First-principles data

1. GaN/a-Hf₀.₇Al₀.₃O₁.₈₅ interface: dielectric-dependent PBE0 (remark: a learned potential made the glass) computed insulator gap 6.38 eV
2. ordered Ga₀.₅Al₀.₅P in R3m, no. 160, antisite phosphorus on the aluminum sublattice (P(Al)): r²SCAN with HSE06 band edges zero phonon line (hole capture at charge +1) 1.17 eV, relaxation energy (hole capture at charge +1) 0.31 eV, mean phonon energy (hole capture at charge +1) 37 meV, lower bound on the Huang Rhys factor (hole capture at charge +1) 8.4, classical barrier to nonradiative capture (hole capture at charge +1) 0.61 eV, emission peak if radiative (hole capture at charge +1) 0.87 eV
3. defect chalcopyrite CoGa₂S₄ (001), terminated by half a plane of Ga over 2 S, from the bulk band edges: r²SCAN surface electron affinity 4.63 eV
4. SrHg₃Ti₄O₁₂ in Im3̄, no. 204: r²SCAN volume 11.5 Å³/atom
5. L12 LuAl3 in Pm-3m: r²SCAN volume 18.1 Å³/atom
6. low quartz (SiO₂), fluorine interstitial defect (Fᵢ): HSE zero phonon line (electron capture at charge 0) 5.77 eV, relaxation energy (electron capture at charge 0) 1.94 eV, mean phonon energy (electron capture at charge 0) 83 meV, classical barrier to nonradiative capture (electron capture at charge 0) 1.90 eV, emission peak if radiative (electron capture at charge 0) 3.84 eV, emission width at 300 K (electron capture at charge 0) 0.98 eV
7. Li₂MnSnS₄ in Pc, no. 7: r²SCAN energy above hull 0.0 meV/atom, cohesive energy 3.77 eV/atom, density 2.96 g/cm³, formation energy with spin-orbit coupling -1.082 eV/atom; vs lab value: density 2.981 g/cm³ (β, monoclinic, calculated from X-ray cell)
8. Sc₂CrNi₉ in P4/mmm, no. 123, uniaxial strain ε = +1.5% along [001]: r²SCAN density of states within about 0.4 eV of the Fermi level 0.823 states/eV per atom, spin polarisation near the Fermi level 49.35 %, largest spin moment on one atom 2.193 μB
9. amorphous SrTiO₃, germanium-on-titanium substitution (Ge(Ti)), site average at EF = Ev, reservoirs: elemental Ge and ω-Ti metal: r²SCAN (remark: the same calculation in HSE06 failed its lab check; a learned potential made the glass) formation energy (charge +1) 4.34 eV, formation energy (charge 0) 4.55 eV, formation energy (charge -1) 8.00 eV, formation energy (charge -2) 10.88 eV
10. HfMn2Pt8 in C2/m: r²SCAN electrons per atom (filled shells, Hf 5d) 2.9, band centre from the Fermi level (filled shells, Hf 5d) -3.77 eV, electrons per atom (filled shells, Mn 3d) 5.5, band centre from the Fermi level (filled shells, Mn 3d) -3.10 eV, electrons per atom (filled shells, Pt 5d) 9.0, band centre from the Fermi level (filled shells, Pt 5d) -3.45 eV
11. Ni₄RhAl₅ in P4/mmm, no. 123: r²SCAN volume 12.1 Å³/atom
12. La₂IrCu₃ in Fmmm, no. 69: r²SCAN energy of formation -0.35 eV/atom
13. GeI3Br in Pmn21: r²SCAN+rVV10 field gradient Vzz (Ge) 1.40 ×10²¹ V/m², field gradient's asymmetry (Ge) 0.74, quadrupole coupling size (Ge) 6.63 MHz, highest NQR line (Ge) 1.05 MHz, field gradient Vzz (Br) 56.0 ×10²¹ V/m², field gradient's asymmetry (Br) 0.05
14. In₂AlAs₃ in I4̄m2, no. 119, n-type carriers: r²SCAN+SOC highest power factor over relaxation time (with a coefficient of at least 100 microvolt per K, 900 K) 5.0 ×10¹⁰ W/(m K² s)
15. BaCu₂O₂ in I4₁/amd, no. 141, hydrogen interstitial defect (Hᵢ): r²SCAN with HSE06 band edges zero phonon line (hole capture at charge 0) 1.72 eV, relaxation energy (hole capture at charge 0) 0.94 eV, emission peak if radiative (hole capture at charge 0) 0.78 eV, emission width at 300 K (hole capture at charge 0) 0.55 eV
16. LaZnTl in P6₃/mmc, no. 194: r²SCAN spin polarisation at Fermi level -2 %
17. NbIr (011) in Pmma, no. 51: r²SCAN work function 4.51 eV
18. Ca₃Al₂O₆ in I4/mmm, no. 139, fluorine-on-oxygen substitution (F(O)), Wyckoff position 8g (0, 0.5, 0.08), chemical potential limit giving the lowest defect formation energy: r²SCAN with HSE06 band edges formation energy with Fermi level at valence band top (charge +1) -2.28 eV, formation energy with Fermi level at valence band top (charge 0) 1.31 eV, formation energy with Fermi level at valence band top (charge -1) 5.29 eV
19. Sc₄SnTe₄ in C2/m, no. 12: r²SCAN+rVV10 absorption of a small sphere in water (400 to 700 nm) 14 μm²/μm³, absorption of a small sphere in water (700 to 1350 nm) 4.1 μm²/μm³
20. Li2MgZrO4 in I-4m2: HSE computed least direct gap 4.99 eV, density 4.06 g/cm³, energy above competing phases 22 meV/atom
21. In₂Sn₃S₇ in P2₁/m, no. 11: r²SCAN mean electron mass 0.67 m_e
22. Mg(NO3)2·6H2O in P21/c: r²SCAN+rVV10 hole mass (at 2° from the normal to the bc plane) 16 m_e, hole mass (along b) 29 m_e
23. Ca₂GeS₄ in Fddd, no. 70: r²SCAN+rVV10 elastic constant (C44) 12.1 GPa, elastic constant (C55) 20.7 GPa, elastic constant (C66) 20.3 GPa
24. Au₄Al₂Sn in R3̄m, no. 166: r²SCAN shear modulus 21.2 GPa, Young's modulus 59.6 GPa, Poisson ratio 0.40, density 11.9 g/cm³, hydrostatic bulk modulus 103 GPa, universal anisotropy index 0.87